Calculated properties

Q: What does r2SCAN give for TiLaSbO$_{6}$ (space group P-31c)?
A: The gap slope with pressure is 19.2 meV/GPa, the computed gap slope with log volume is -2.68 eV, the computed least direct gap slope with log volume is -3.34 eV and the hydrostatic bulk modulus is 140 GPa.

Q: What does PBE0 give for Sc7In8NbF48 (space group R-3)?
A: The computed band gap is 3.01 eV.

Task: estimate the r2SCAN result for RhCo$_{2}$Cr (space group I-4m2).
Answer: bulk modulus 175 GPa

Q: What does r2SCAN+rVV10 give for GaInSSe (space group R3m) (remark: doubtful: it includes the strain energy of another functional's geometry)?
A: The energy of formation is -0.69 eV/atom.

Q: What does r2SCAN+U+rVV10 give for SnMn$_{2}$Tl$_{3}$Br$_{9}$ (space group P-3m1)?
A: The volume is 32.3 Å³/atom.

Q: What does r2SCAN give for GaPtNiSc (space group P-6m2)?
A: The electrons per atom (filled shells, Sc 3d) is 1.8, the band centre from the Fermi level (filled shells, Sc 3d) is -2.35 eV, the electrons per atom (filled shells, Ni 3d) is 8.9, the band centre from the Fermi level (filled shells, Ni 3d) is -1.68 eV, the electrons per atom (filled shells, Pt 5d) is 9.0 and the band centre from the Fermi level (filled shells, Pt 5d) is -3.78 eV.

Q: What does r2SCAN give for Au$_{7}$Pd$_{5}$ (space group C2/m)?
A: The interband ε2 (0.5 eV) is 43, the interband ε2 (0.75 eV) is 36, the interband ε2 (1 eV) is 32, the interband ε2 (1.25 eV) is 27, the interband ε2 (1.5 eV) is 23 and the interband ε2 (2 eV) is 17.

Q: What does r2SCAN+rVV10 give for PuAgH$_{2}$Br$_{8}$ (space group P-1)?
A: The mean electron mass is 3.30 m_e.

Task: estimate the r2SCAN result for In$_{6}$AuNiPd$_{4}$ (space group I4/mmm).
Answer: energy of formation -0.40 eV/atom

Q: What does HSE06 give for Rh on Al's site in amorphous Al2O3 (remark: this method missed its lab check; a learned potential made the glass)?
A: The standard deviation over sites of the vertical level above valence band (charge +1 to 0) is 0.21 eV, the standard deviation over sites of the vertical level above valence band (charge 0 to +1) is 0.30 eV, the standard deviation over sites of the vertical level above valence band (charge 0 to -1) is 0.58 eV, the standard deviation over sites of the vertical level above valence band (charge -1 to 0) is 0.36 eV and the standard deviation over sites of the vertical level above valence band (charge -2 to -1) is 0.62 eV.

Q: What does r2SCAN+rVV10 give for C6H7BrO4 (space group P-1)?
A: The energy above hull is 231 meV/atom, the cohesive energy is 4.68 eV/atom and the density is 2.02 g/cm³.

Q: What does HSE06 give for the GaFeMn(110) surface (space group I4mm) (5.5 Å film)?
A: The density of states within about 0.2 eV of the Fermi level is 0.325 states/eV per atom, the spin polarisation near the Fermi level is -11.50 % and the largest spin moment on one atom is 3.824 μB.

Q: What does r2SCANh give for CdMgK$_{2}$Sb$_{2}$ (space group P-4m2)?
A: The computed smallest direct gap is 1.268 eV.

Task: estimate the r2SCAN+rVV10 result for C$_{4}$H$_{3}$FN$_{2}$O$_{2}$ (space group P2$_{1}$/c).
Answer: electrons per atom (filled shells, C 2p) 2.1, band centre from the valence band top (filled shells, C 2p) -5.99 eV, electrons per atom (filled shells, H 1s) 0.5, band centre from the valence band top (filled shells, H 1s) -7.24 eV, electrons per atom (filled shells, O 2p) 4.7 and band centre from the valence band top (filled shells, O 2p) -3.17 eV

Q: What does r2SCAN+U give for BaEr2CoO5 (space group Pnma)?
A: The field gradient Vzz (Ba) is 10.4 ×10²¹ V/m², the field gradient's asymmetry (Ba) is 0.12, the quadrupole coupling size (Ba) is 59.2 MHz, the highest NQR line (Ba) is 29.7 MHz, the field gradient Vzz (Co) is 9.94 ×10²¹ V/m² and the field gradient's asymmetry (Co) is 0.52.

Q: What does r2SCAN with spin–orbit coupling give for ZnNaAs (space group P4/nmm) (remark: The undoped crystal's own electrons and holes change the coefficient by 10 μV/K or more up to 10¹⁸ per cm³ at 900 K, and the second set's often at heavier doping and lower temperature too. Those values hang on the gap, and on giving electrons and holes the same relaxation time. r2SCAN usually makes a gap too narrow)?
A: The undoped conductivity over relaxation time (600 K) is 0.0017 ×10¹⁸ per Ω m s and the undoped conductivity over relaxation time (900 K) is 0.057 ×10¹⁸ per Ω m s.

Task: estimate the GFN1-xTB (tight binding) result for ordered In$_{0.25}$Ga$_{0.75}$As (space group Pmm2) (-0.5% biaxial strain in the (010) plane) (remark: without LO-TO splitting).
Answer: top optical phonon 248 cm-1

Q: What does r2SCAN give for HfAuAl (space group F-43m)?
A: The volume is 20.2 Å³/atom.

Q: What does r2SCAN give for HfNiY$_{3}$N$_{5}$ (space group P-1) (remark: the magnetic order is undecided)?
A: The net moment is 0.01 μB/atom.

Q: What does r2SCAN give for PbBi$_{3}$Zr$_{4}$La$_{4}$ (space group I4mm)?
A: The energy of formation is -0.68 eV/atom.

Task: estimate the r2SCAN+U result for KMnCl3·2H2O (space group P-1).
Answer: electron density of states mass 0.26 m_e, effective density of conduction states at 300 K 3.4e+18 per cm³, distance to the next conduction band of its spin 1.61 eV, distance to the conduction bottom of the other spin 0.36 eV, hole mass 9.8 m_e and hole density of states mass 8.0 m_e

Q: What does r2SCAN+rVV10 shifted to the HSE06 gap give for YLa$_{3}$Te$_{6}$ (space group Pnnm)?
A: The refractive index at 589 nm (along a) is 3.61, the refractive index at 589 nm (along b) is 3.73 and the refractive index at 589 nm (along c) is 3.85.

Task: estimate the r2SCAN+rVV10 result for pyrite CoS$_{2}$.
Answer: density 4.90 g/cm³, energy above competing phases -39 meV/atom, cohesive energy 4.22 eV/atom and states at Fermi level 0.32 per eV per atom
In the lab, it shows a density of 4.8213 g/cm³ (cattierite, X-ray density).

Task: estimate the r2SCAN result for Zn$_{2}$MgSr$_{3}$ (space group P4/mmm).
Answer: interband ε2 (0.5 eV) 74, interband ε2 (0.75 eV) 32, interband ε2 (1 eV) 16, interband ε2 (1.25 eV) 11, interband ε2 (1.5 eV) 12 and interband ε2 (2 eV) 9.3

Task: estimate the r2SCAN result for NpScCa$_{2}$N$_{4}$ (space group P2/m).
Answer: computed band gap 0.16 eV

Task: estimate the r2SCAN result for Sr2Cu6As3 (space group P-62m).
Answer: electrons per atom (filled shells, Cu 3d) 9.8, band centre from the Fermi level (filled shells, Cu 3d) -2.91 eV, electrons per atom (filled shells, As 4s) 1.7, band centre from the Fermi level (filled shells, As 4s) -11.15 eV, electrons per atom (filled shells, As 4p) 4.5 and band centre from the Fermi level (filled shells, As 4p) -3.09 eV

Task: estimate the r2SCAN+rVV10 result for C$_{10}$H$_{8}$BrNO$_{2}$ (space group P-1).
Answer: electron mass (at 28° from [111]) 3.6 m_e, electron mass (at 4° from [10−1]) 4.3 m_e and electron mass (at 15° from [1−10]) 9.1 m_e

Task: estimate the r2SCAN result for CaY2Cu9 (space group R-3m).
Answer: absorption of a small sphere in water (400 to 700 nm) 25 μm²/μm³ and absorption of a small sphere in water (700 to 1350 nm) 3.7 μm²/μm³

Task: estimate the r2SCAN result for BaCeP$_{2}$O$_{8}$ (space group C2).
Answer: field gradient Vzz (Ba) -9.58 ×10²¹ V/m², field gradient's asymmetry (Ba) 0.01, quadrupole coupling size (Ba) 54.7 MHz, highest NQR line (Ba) 27.3 MHz, field gradient Vzz (Ce) -19.7 ×10²¹ V/m² and field gradient's asymmetry (Ce) 0.14

Q: What does r2SCAN+rVV10 give for Au$_{4}$AgSr$_{2}$Sb$_{3}$ (space group P-4m2)?
A: The interband ε2 (3 eV) is 15 and the interband ε2 (5 eV) is 6.0.

Task: estimate the r2SCAN result for AuRhFe$_{2}$ (space group P4/mmm).
Answer: wavelength (dip in reflectance) 480 nm and reflectance (dip in reflectance) 56 %

Task: estimate the rev-vdW-DF2 result for AlB2-type Ga$_{2}$Ba.
Answer: density of states within about 0.4 eV of the Fermi level 0.657 states/eV per atom